Computed values

Calculations on CaN6Sc3Zr2 [C2/m, No. 12] with r²SCAN yield a ρ × λ (worst axis) of 35.7 ×10⁻¹⁶ Ω m².
With r2SCAN+rVV10, we obtain for BeCaSi2 [Cmcm, No. 63] (NM calculation) a formation energy of -0.3 eV atom⁻¹.